Computed values

When cubic HfN (100) grown on cubic LaS (100) is calculated with r²SCAN+rVV10, the work of separation is 1.07 J/m², the shortest distance across is 2.70 Å and the contact potential is 0.181 eV. When CoAl (110) in contact with Al-terminated Ti₂AlC (0001) is calculated with r²SCAN+rVV10, the work of separation is 3.52 J/m², the work of adhesion (at most twice the metal's surface energy) is 3.52 J/m², the contact angle is 71.6 degrees and the spacing is 2.08 Å.